{"formula": "Fe₂VY", "sg": "P4/mmm, no. 123", "xc": "r²SCAN", "calculated band-gap energy [eV]": 0.0}
{"formula": "FeGaMnNi", "sg": "Imm2, no. 44", "xc": "r2SCAN+rVV10", "volume per atom [A^3/atom]": 12}
{"formula": "pyrite-type GeN2", "sg": "Pa-3", "xc": "HSE", "calculated minimum direct band gap [eV]": 4.46, "calculated band gap in the presence of spin-orbit coupling [eV]": 3.93}
{"formula": "IrPTe", "sg": "Pbca, no. 61", "xc": "HSE", "calculated band-gap energy [eV]": 1.5}
{"formula": "Co₂Se", "sg": "Cmcm, no. 63", "case": "on the lattice of Co2Te", "xc": "rev-vdW-DF2", "average nearest-neighbor distance [angstrom]": 2.365, "mean Se-site bond distance (CN = 4) [angstrom]": 2.368}
{"formula": "(112̄0) Al₂Co₃Cu surface", "sg": "P3m1, no. 156", "case": "3.9 Å film", "xc": "r²SCAN", "total magnetic moment per atom [μ_B/atom]": 0.9}
{"formula": "C₁₂H₈Cl₂FeN₄", "sg": "P2₁/c, no. 14", "xc": "r2SCAN+rVV10", "C–H nearest-neighbor distance [angstrom]": 1.08, "C–N nearest-neighbor distance [angstrom]": 1.16, "first-neighbor distance r(C–C) [angstrom]": 1.39, "Fe–N nearest-neighbor distance [angstrom]": 2.14, "Fe–Cl nearest-neighbor distance [angstrom]": 2.44}
{"formula": "ramsdellite TiO2", "sg": "Pnma", "xc": "GW (G₀W₀@r2SCAN)", "calculated band-gap energy [eV]": 4.2, "observed": "TiO2 (phase not stated): band gap 3.2 eV (pure)"}